Computed values

1. GeAsTe₃ (P3̄1m): r²SCAN+rVV10 electron effective mass m* 0.13 m_e
2. Ca3CrTa3N8 (R-3m): r²SCAN electron effective mass m* 0.39 m_e
3. KAgAu2Se2 (C2/m): HLE16 electron effective mass m* 0.62 m_e
4. ScYTl₂Te₄ (P2/m): r²SCAN+rVV10 electron effective mass m* 0.87 m_e
5. TiAg₈S₆ (Pmn2₁): r²SCAN electron effective mass m* 0.36 m_e
6. LiO₂ (P2₁/c): HSE06 electron effective mass m* 2.80 m_e
7. HgCd3S4 (Pmn21): r²SCAN+rVV10 electron effective mass m* 0.14 m_e
8. VNa₂RbO₄ (I4̄2m): r²SCAN electron effective mass m* 2.50 m_e
9. ZrSr₂Se₄ (Pbam): r²SCAN+rVV10 electron effective mass m* 0.76 m_e
10. AuYS₂ (R3̄m): r²SCAN+rVV10 electron effective mass m* 0.61 m_e
11. C15H12Cl2N2 (P-1): r²SCAN+rVV10 electron effective mass m* 2.60 m_e
12. C₆H₈Br₂Cl₄N₄Pd (C2/c): r²SCAN+rVV10 electron effective mass m* 3.10 m_e
13. Ta₂PbTl₂O₇ (I4/mmm): r²SCAN electron effective mass m* 0.50 m_e
14. C₁₃H₂₀O₃ (P1̄): r²SCAN+rVV10 electron effective mass m* 14.00 m_e
15. C₁₂H₁₂CoN₈ (P2₁/c): r²SCAN+rVV10 electron effective mass m* 20.00 m_e
16. CuTl₂LiTe₂ (Ibam): r²SCAN+rVV10 electron effective mass m* 0.23 m_e
17. Fr3Ca2I2Br5 (I4/mmm): r²SCAN+rVV10 electron effective mass m* 0.32 m_e
18. MgYCsSe₃ (P2₁/m): r²SCAN+rVV10 electron effective mass m* 0.63 m_e
19. TaHSe₂ (R3m): r²SCAN+rVV10 electron effective mass m* 0.62 m_e
20. C₂₂H₁₆N₂O₁₂ (P1̄): r²SCAN+rVV10 electron effective mass m* 3.00 m_e
21. C₄H₉N (P2₁/c), under +2.25% shear between [100] and [010]: rVV10 (remark: doubtful: the cell may not be fully relaxed) electron effective mass m* 1.30 m_e
22. MgPbZnSe3 (P3m1): SCAN electron effective mass m* 0.62 m_e
23. Gd3NbO7 (Cmcm): r²SCAN electron effective mass m* 1.70 m_e
24. C₅H₇I₂N₅ (Pnma): r²SCAN+D3(BJ)+SOC electron effective mass m* 2.82 m_e
25. Cd3HgS2Te2 (P3m1): HSE06 electron effective mass m* 0.10 m_e
26. SrCuScSe3 (P21/m): r²SCAN electron effective mass m* 0.62 m_e
27. C₁₄H₇ClN₄O₅ (P1̄): r²SCAN+rVV10 electron effective mass m* 9.30 m_e
28. Cs₆OTe₂ (Fm3̄m): r²SCAN+rVV10 electron effective mass m* 0.41 m_e
29. V₅Ba₅O₁₄ (C2/m): r²SCAN+U electron effective mass m* 7.30 m_e
30. VZnSF₅ (P1̄): r²SCAN+U electron effective mass m* 7.30 m_e
31. C₁₅H₈Br₂N₂ (P1̄): r²SCAN+rVV10 electron effective mass m* 8.30 m_e
32. NiBaO₃ (P6₃mc), +1% equibiaxial strain in (101̄0): GGA-PBEsol (remark: doubtful) electron effective mass m* 1.42 m_e